First-principles data

| crystal | space group | theory | conventional cell volume [Å³] | number of atoms in the cell |
|---|---|---|---|---|
| Hf2TiNi | #123 | r2SCAN | 70.44 | 4 |